Crystal	Symmetry	Theory	Result
tetragonal Cr5B3	I4/mcm, No. 140	BLYP	cell volume V (32 atoms) 303.4 Å³
MgCd2Zn3O6	P3m1	PBEsol+D3(BJ)	volume of the unit cell 154.5 Å³; number of atoms in the cell 12; volume per atom 12.88 Å³
orthorhombic Ca5V3O12	Pnma, No. 62	r2SCAN	unit-cell volume 1123 Å³; number of atoms in the cell 80
tetragonal LaBiO2I2	P4mm, No. 99	SevenNet-0+D3(BJ) (machine-learned potential)	unit cell volume 151.1 Å³; number of formula units Z 1; volume per atom 25.18 Å³
tetragonal MgLa2InN	P4/mmm, No. 123	r²SCAN+SOC	unit-cell volume 120.1 Å³; number of formula units Z 1
orthorhombic Ba2RhIn	Amm2, No. 38	r2SCAN	conventional cell volume (8 atoms) 290.2 Å³; volume per atom 36.28 Å³
GdMg2Cu3	P4/mmm	r2SCAN	cell volume V (6 atoms) 103.0 Å³
YRhZn	Cmcm	PET-OMAD-S (machine-learned potential)	unit cell volume (Z = 4) 218.4 Å³; volume per atom 18.20 Å³
NbMo3	Pm-3m	PBE	unit cell volume (4 atoms) 66.62 Å³; volume per atom 16.65 Å³
hexagonal HfZrNbN3	P-6m2, No. 187	PBEsol	unit cell volume 134.2 Å³; number of atoms in the cell 12
Ga8Te2Se3S3	P3m1	r²SCAN+rVV10	unit cell volume 396.2 Å³; number of atoms in the cell 16; volume per atom 24.76 Å³
tetragonal SrHfS3	I4/mcm, No. 140	r2SCAN	unit cell volume (Z = 4) 467.9 Å³; volume per atom 23.39 Å³